{"formula": "tetragonal Nb5In", "sg": "P4/mmm", "case": "+2.4% (001) biaxial strain", "xc": "TM", "computed band-gap energy [eV]": 0.00}
{"formula": "monoclinic ZrTa5C6", "sg": "C2/m", "xc": "r2SCAN meta-GGA", "PDOS(EF) of zirconium 4d orbitals per eV per atom of Zr": 0.31, "PDOS(EF) of tantalum 5d orbitals per eV per atom of Ta": 0.44, "PDOS(EF) of carbon 2p orbitals per eV per atom of C": 0.15}
{"formula": "amorphous Sn25.9Zn8Ga2.6O63.6", "xc": "r2SCAN+rVV10", "remark": "a learned potential made the glass", "dens. [g/cm^3]": 6.30}
{"formula": "trigonal LaZn2P2", "sg": "P-3m1", "xc": "r2SCAN meta-GGA", "mean La Bader volume [Å^3]": 22.3, "mean Zn Bader volume [Å^3]": 14.2, "mean P Bader volume [Å^3]": 24.8}
{"formula": "Mn2SnS4", "sg": "Cmmm", "xc": "r2SCAN meta-GGA", "remark": "without LO-TO splitting", "maximum zone-center phonon frequency (no LO-TO splitting) [cm^-1]": 307}
{"formula": "trigonal Mg2Zr7", "sg": "P-31m", "xc": "r2SCAN meta-GGA", "Fermi-level density of states [per eV per atom]": 0.88}
{"formula": "Heusler VNi2Al", "case": "(110) face, 4.1 Å thin film", "xc": "DFT-LDA", "E_vac − EF [eV]": 4.91}
{"formula": "hexagonal cadmium sulfide (CdS)", "sg": "P63mc", "case": "O_S defect, Wyckoff 2b, x = 1/3, y = 2/3, z = 0.44, at the chemical potential limit most favourable to the defect", "xc": "r2SCAN+rVV10 with HSE06 band edges", "energy of defect formation with the Fermi level at the gap centre [eV]": 0.51}
{"formula": "monoclinic Ba2LaNbO6", "sg": "C2/m", "case": "Ni_Nb defect, 1 out of 4", "xc": "RS-DDH", "computed largest Eg near the Fermi energy [eV]": 1.836, "computed E_gap (HOMO-LUMO) [eV]": 1.063, "total magnetic moment per cell [μ_B]": 1, "maximum spin magnetic moment on a single atom [μ_B]": 0.345}
{"formula": "triclinic C5H6N2O2S", "sg": "P-1", "xc": "r2SCAN+rVV10", "S-site Vzz [×10²¹ V/m²]": -21.2, "S-site field-gradient asymmetry parameter": 0.80, "size of the S NMR quadrupolar coupling CQ [MHz]": 35.6, "highest zero-field quadrupole resonance frequency of the S nuclei [MHz]": 19.6}
{"formula": "cubic WCr4Pt", "sg": "F-43m", "xc": "r2SCAN meta-GGA", "remark": "The state that began with all its spins parallel has lost its moments, and lies 2.4 meV per spin above this order in r2SCAN, which is far less than parallel spins do in the model. So its spins don't follow the model, and none of these values can be relied on", "Néel temperature TN [K]": 92, "ΘCW [K]": -299, "bandwidth of the spin-wave dispersion [meV]": 263}
{"formula": "MgB2C2", "sg": "Pnnm", "case": "(110) surface, ending in B over C and B", "xc": "r2SCAN meta-GGA", "B surface-atom displacement along the outward normal, referenced to the slab center [angstrom]": -0.14}
{"formula": "tetragonal ScVSn", "sg": "P4/nmm", "xc": "r2SCAN meta-GGA", "⟨q_Bader⟩(Sc) [e]": 1.47, "⟨q_Bader⟩(V) [e]": 0.40, "⟨q_Bader⟩(Sn) [e]": -1.87}
{"formula": "HfZrTa2Ge2", "sg": "I4mm", "case": "-0.5% uniaxial strain along [110]", "xc": "DFT (PBEsol)", "lowest ω_opt(Γ) (< 0 if imaginary) [cm^-1]": 99.61}
{"formula": "cubic KNa2Sb", "sg": "Fm-3m", "xc": "DFT-LDA", "heat of formation [eV per atom]": -0.49}
{"formula": "rhombohedral Mg4Pt2Cu", "sg": "R-3m", "xc": "r2SCAN meta-GGA", "V/N [Å³ per atom]": 17.2}
{"formula": "trigonal CsPdCr2O8", "sg": "P-3", "xc": "r2SCAN meta-GGA", "V/N [Å³ per atom]": 16.4}
{"formula": "USe2O7", "sg": "P-1", "xc": "r2SCAN+rVV10", "energy above hull (E_hull) [meV/atom]": 2, "cohesion energy [eV per atom]": 4.92, "mass per unit volume [g/cm^3]": 5.06, "SOC-corrected formation energy [eV per atom]": -1.796}
{"formula": "rhombohedral ZnAlAsS", "sg": "R3m", "case": "(11-20) face, 9.8 Å thin film", "xc": "HISS", "computed minimum direct energy gap [eV]": 3.029}
{"formula": "tetragonal Sc2CoSn2", "sg": "I41/amd", "xc": "r2SCAN meta-GGA", "ρλ along the worst axis [×10⁻¹⁶ Ω m²]": 60.4, "spin polarization of the current [%]": 99}
{"formula": "orthorhombic LaY2In", "sg": "Imm2", "xc": "r2SCAN meta-GGA", "imaginary part of the interband dielectric function at 0.5 eV": 73, "imaginary part of the interband dielectric function at 0.75 eV": 52, "imaginary part of the interband dielectric function at 1 eV": 27, "imaginary part of the interband dielectric function at 1.25 eV": 24, "imaginary part of the interband dielectric function at 1.5 eV": 23, "imaginary part of the interband dielectric function at 2 eV": 22}
{"formula": "rhombohedral Y8Sn3BiTe4", "sg": "R-3m", "xc": "r2SCAN+rVV10", "elastic stiffness constant C11 [GPa]": 106, "elastic stiffness constant C12 [GPa]": 31.3, "elastic stiffness constant C13 [GPa]": 42.0, "elastic stiffness constant C33 [GPa]": 92.8, "elastic stiffness constant C44 [GPa]": 50.6, "elastic stiffness constant C14 [GPa]": -17.4}
{"formula": "half-Heusler VRuSb", "case": "mobile electrons", "xc": "r2SCAN+SOC", "remark": "The undoped crystal's own electrons and holes change the coefficient by 10 μV/K or more up to 10¹⁹ per cm³ at 600 K and up to 10²⁰ at 900 K, and the second set's often at heavier doping and lower temperature too. Those values hang on the gap, and on giving electrons and holes the same relaxation time. HSE06 gives these bands a gap of 1.05 eV", "S (600 K, doping 1e+18 cm⁻³) [uV/K]": -126, "S (600 K, doping 1e+19 cm⁻³) [uV/K]": -362, "S (600 K, doping 1e+20 cm⁻³) [uV/K]": -249, "S (600 K, doping 1e+21 cm⁻³) [uV/K]": -141}
{"formula": "monoclinic Zr6ScGa2O3", "sg": "C2/m", "xc": "DFT (PBEsol)", "V/N [Å³ per atom]": 16.2}
{"formula": "monoclinic MnV4O12", "sg": "C2", "xc": "r2SCAN+U", "F_vib including zero-point energy at 50 K [meV/atom]": 77, "F_vib including zero-point energy at 100 K [meV/atom]": 75, "F_vib including zero-point energy at 200 K [meV/atom]": 66, "F_vib including zero-point energy at 298 K [meV/atom]": 50, "F_vib including zero-point energy at 600 K [meV/atom]": -34, "F_vib including zero-point energy at 1000 K [meV/atom]": -199}
{"formula": "cubic U2Ni21B6", "sg": "Fm-3m", "xc": "r2SCAN meta-GGA", "mass per unit volume [g/cm^3]": 10}
{"formula": "W (110) in contact with Pt2Si (100)", "xc": "r2SCAN+rVV10", "ideal work of separation (W_sep) [J m⁻²]": 4.31, "adhesion work (no more than twice the surface energy of the metal) [J m⁻²]": 4.31, "equilibrium wetting angle θeq [degrees]": 84, "equilibrium interface separation deq [angstrom]": 2.14}
{"formula": "3R-NbSe2", "sg": "R3m", "case": "+1% biaxial strain in the (0001) plane", "xc": "HSE12s", "near-Fermi-level density of states (DOS, window half-width ≈ 0.2 eV) [states/eV per atom]": 0.804, "average Fermi velocity [10⁵ m/s]": 2.653}
{"formula": "Ba3Pd2Ag3", "sg": "Cmcm", "xc": "r2SCAN meta-GGA", "mean Ba Bader volume [Å^3]": 29.3, "mean Pd Bader volume [Å^3]": 29.8, "mean Ag Bader volume [Å^3]": 30.5}
{"formula": "Fm-3m CoSi2(111) on P63mc BeO(11-20)", "xc": "r2SCAN+rVV10", "minimum interfacial distance [angstrom]": 1.84, "interface dipole [eV]": 1.60}
{"formula": "tetragonal SrPbCl4", "sg": "I41/amd", "xc": "r2SCAN+rVV10", "⟨q_Bader⟩(Sr) [e]": 1.65, "⟨q_Bader⟩(Pb) [e]": 1.39, "⟨q_Bader⟩(Cl) [e]": -0.76}
{"formula": "triclinic Al4SeS3", "sg": "P1", "case": "in the unit cell of Ga4SeS3", "xc": "rev-vdW-DF2", "nearest-neighbor distance averaged over all atoms [angstrom]": 2.352, "average distance from the Al site to its 4 nearest neighbors [angstrom]": 2.419}